Calculated properties

InCmO3 (R3c, #161)
functional: r2SCAN
conventional cell volume (hexagonal axes): 421.8 Å³
number of atoms in the cell: 30
volume per atom: 14.06 Å³

TlTi5O4Te2 (P4/mmm)
functional: r2SCAN
unit cell volume (12 atoms): 205.6 Å³

BaCa3Ti4O12 (I4mm, #107)
functional: r²SCANh
conventional cell volume (40 atoms): 484.8 Å³

HfMo2SnS8 (C2/m, #12)
functional: PBE
conventional cell volume (24 atoms): 524.1 Å³
volume per atom: 21.84 Å³

FeCo3Ga (R3m, #160)
functional: r2SCAN
unit cell volume (hexagonal axes): 173.2 Å³
number of formula units Z: 3

KNa2CuO2 (I4/mmm, #139)
functional: PBEsol
conventional cell volume (Z = 2): 194.5 Å³

Rh2MoO6 (P4_2/mnm, #136)
functional: r2SCAN
unit-cell volume: 192.8 Å³
number of formula units Z: 2
volume per atom: 10.71 Å³

FeIrMnGa (F-43m, #216)
functional: HSE12s
unit cell volume (16 atoms): 230.4 Å³